DFT results

Task: estimate the r²SCAN result for MgRh$_{2}$Si [Fm$\bar{3}$m] (remark: metallic, and in good metals electrons carry most of the heat).
Answer: electronic thermal conductivity by Wiedemann Franz at 300 K 110 W/(m K), bulk over shear modulus 2.19, longitudinal sound speed 6.30 km/s, transverse sound speed 3.35 km/s, mean sound speed 3.75 km/s, Debye temperature 472 K and minimum lattice thermal conductivity 1.3 W/(m K)